compound & symmetry & measured & method & remark & result \\
\hline
PdGa$_2$F$_5$ & P4/mmm & - & DFT-r2SCAN & - & density 4.149 g/cm³; mean distance to the nearest neighbour 2.200 Å; lattice constant a 5.717 Å; lattice constant c 4.173 Å; mean distance from the Ga site to its 10 nearest neighbours 2.896 Å \\
LaPtGe & I41md & - & DFT-r2SCAN & - & density 9.76 g/cm³; energy above competing phases -69 meV/atom; cohesive energy 5.70 eV/atom; states at Fermi level 0.57 per eV per atom \\
YBi$_2$O$_4$F & P4/mmm & - & DFT-r2SCAN & elastically unstable & density 7.94 g/cm³ \\
V$_3$Ni$_7$ & C2/m & - & DFT-r2SCAN & - & density 8.42 g/cm³; energy above competing phases 58 meV/atom; cohesive energy 4.83 eV/atom; states at Fermi level 0.64 per eV per atom \\
calcium iron molybdenum oxide Ca2FeMoO6 & P21/c & - & r²SCAN+U & - & density 4.66 g/cm³; energy above competing phases 15 meV/atom \\
Mg2ZnP2 & P3m1 & - & r²SCAN+rVV10 & - & density 3.22 g/cm³; energy above competing phases 12 meV/atom; cohesive energy 3.12 eV/atom \\
CsGdIn$_7$Ga$_3$Te$_{12}$ & I222 & - & r²SCAN+rVV10 & - & density 6.01 g/cm³; energy above competing phases 105 meV/atom; cohesive energy 3.12 eV/atom \\
Zn$_2$Pb$_3$S$_3$Se$_2$ & R$\bar{3}$m & - & DFT-r2SCAN & - & density 7.207 g/cm³; mean distance to the nearest neighbour 2.779 Å; lattice constant a 3.999 Å; lattice constant c 50.24 Å; mean distance from the Zn site to its 6 nearest neighbours 2.677 Å \\
a-Ti$_{58}$Ca$_{24}$La$_{12}$W$_6$ & - & - & DFT-r2SCAN & a learned potential made the glass; the alloy has partly unmixed & density 4.23 g/cm³ \\
NaSc2BiO6 & R3 & - & DFT-r2SCAN & - & density 5.449 g/cm³; mean distance to the nearest neighbour 2.091 Å; lattice constant a 5.481 Å; lattice constant c 14.69 Å; mean distance from the Sc site to its first shell of neighbours 2.126 Å \\
Co$_3$Ni$_2$ & R$\bar{3}$m & - & DFT-r2SCAN & - & density 9.17 g/cm³; energy above competing phases 31 meV/atom; cohesive energy 4.69 eV/atom; states at Fermi level 0.89 per eV per atom \\
CsSnS$_3$ & P$\bar{1}$ & density = 3.78 g/cm³ (triclinic, single crystal, calculated from X-ray cell) & r²SCAN+rVV10 & - & density 3.83 g/cm³; cohesive energy 3.57 eV/atom \\
non-crystalline 70.3ZnO·21.6WO$_3$·8.1Ga$_2$O$_3$ & - & - & r²SCAN+rVV10 & a learned potential made the glass & density 5.81 g/cm³ \\
non-crystalline Ge$_{38}$Te$_{15}$S$_{47}$ & - & - & r²SCAN+rVV10 & a learned potential made the glass & density 3.670 g/cm³; Young's modulus 23.340 GPa; mean coordination 2.733; mean bond length 2.352 Å; formation energy -0.180 eV/atom \\
Ti$_2$Ta$_2$N$_5$ & C2/m & - & DFT-r2SCAN & - & density 9.12 g/cm³; cohesive energy 7.01 eV/atom; states at Fermi level 0.28 per eV per atom \\
Li$_2$MgGeTe$_4$ & I$\bar{4}$ & - & DFT-r2SCAN & - & density 4.09 g/cm³; energy above competing phases 8 meV/atom; cohesive energy 2.96 eV/atom \\